ZrTi2Nb2 in P2/c was studied in DFT (r2SCAN), where its Zr 4d electron count per atom (filled states) equals 3.2, its zirconium 4d band centre (filled states only, Fermi level at zero) equals -1.57 eV, its Ti 3d electron count per atom (filled states) equals 2.8, its titanium 3d band centre (filled states only, Fermi level at zero) equals -1.22 eV, its Nb 4d electron count per atom (filled states) equals 4.4 and its niobium 4d band centre (filled states only, Fermi level at zero) equals -1.61 eV.
Within DFT (r2SCAN), Zr3CoAl3Si2 in P-62m is found to have a Si 3p electron count per atom (filled states) of 3.0 and a silicon 3p band centre (filled states only, Fermi level at zero) of -3.64 eV.
BaIrInGe in P4/nmm was studied in DFT (r2SCAN), where its In 5p electron count per atom (filled states) equals 2.1, its indium 5p band centre (filled states only, Fermi level at zero) equals -2.37 eV, its Ge 4s electron count per atom (filled states) equals 1.6, its germanium 4s band centre (filled states only, Fermi level at zero) equals -8.98 eV, its Ge 4p electron count per atom (filled states) equals 3.2 and its germanium 4p band centre (filled states only, Fermi level at zero) equals -3.44 eV.
Within DFT (r2SCAN), Y3Ni2Cu9 in Immm is found to have an Y 4d electron count per atom (filled states) of 2.3, an yttrium 4d band centre (filled states only, Fermi level at zero) of -2.71 eV, a Ni 3d electron count per atom (filled states) of 9.0, a nickel 3d band centre (filled states only, Fermi level at zero) of -1.61 eV, a Cu 3d electron count per atom (filled states) of 9.7 and a copper 3d band centre (filled states only, Fermi level at zero) of -3.23 eV.
Within DFT (r2SCAN), Ti2CrCoIr2Ga2 in P-4m2 is found to have an Ir 5d electron count per atom (filled states) of 8.0, an iridium 5d band centre (filled states only, Fermi level at zero) of -3.61 eV, a Ga 4s electron count per atom (filled states) of 1.2, a gallium 4s band centre (filled states only, Fermi level at zero) of -7.93 eV, a Ga 4p electron count per atom (filled states) of 2.6 and a gallium 4p band centre (filled states only, Fermi level at zero) of -3.99 eV.
Within DFT (r2SCAN), Y2CoPt4Ga3 in P-4m2 is found to have an Y 4d electron count per atom (filled states) of 1.9, an yttrium 4d band centre (filled states only, Fermi level at zero) of -2.83 eV, a Co 3d electron count per atom (filled states) of 7.6, a cobalt 3d band centre (filled states only, Fermi level at zero) of -2.69 eV, a Pt 5d electron count per atom (filled states) of 9.0 and a platinum 5d band centre (filled states only, Fermi level at zero) of -3.88 eV.
Within DFT (r2SCAN), YNiGa in P-62m is found to have an Y 4d electron count per atom (filled states) of 2.2, an yttrium 4d band centre (filled states only, Fermi level at zero) of -2.30 eV, a Ni 3d electron count per atom (filled states) of 8.9, a nickel 3d band centre (filled states only, Fermi level at zero) of -1.85 eV, a Ga 4s electron count per atom (filled states) of 1.2 and a gallium 4s band centre (filled states only, Fermi level at zero) of -6.55 eV.
PtH2I6 in C2/c was studied in r2SCAN+rVV10, where its Pt 5d electron count per atom (filled states) equals 8.6, its occupied Pt 5d band center relative to the valence band maximum equals -3.84 eV, its H 1s electron count per atom (filled states) equals 0.7, its occupied H 1s band center relative to the valence band maximum equals -4.73 eV, its I 5p electron count per atom (filled states) equals 5.1 and its occupied I 5p band center relative to the valence band maximum equals -2.02 eV.
LaPd2Bi in P63/mmc was studied in DFT (r2SCAN), where its La 5d electron count per atom (filled states) equals 2.0, its lanthanum 5d band centre (filled states only, Fermi level at zero) equals -2.47 eV, its La 4f electron count per atom (filled states) equals 0.2, its lanthanum 4f band centre (filled states only, Fermi level at zero) equals -2.10 eV, its Pd 4d electron count per atom (filled states) equals 9.3 and its palladium 4d band centre (filled states only, Fermi level at zero) equals -2.91 eV.
Ba5Gd8Co4O21 in I4/m was studied in r2SCAN+U, where its Co 3d electron count per atom (filled states) equals 7.2, its occupied Co 3d band center relative to the valence band maximum equals -2.89 eV, its O 2p electron count per atom (filled states) equals 5.1 and its occupied O 2p band center relative to the valence band maximum equals -2.39 eV.
Within DFT (r2SCAN), ordered BaIn2Sn1.5Ge0.5 in P-4m2 is found to have a Ba 5p electron count per atom (filled states) of 6.0, a barium 5p band centre (filled states only, Fermi level at zero) of -14.62 eV, an In 5s electron count per atom (filled states) of 1.2, an indium 5s band centre (filled states only, Fermi level at zero) of -5.74 eV, an In 5p electron count per atom (filled states) of 2.1 and an indium 5p band centre (filled states only, Fermi level at zero) of -3.62 eV.
ScNi4Ga in Cmmm was studied in DFT (r2SCAN), where its Ga 4p electron count per atom (filled states) equals 2.7 and its gallium 4p band centre (filled states only, Fermi level at zero) equals -3.88 eV.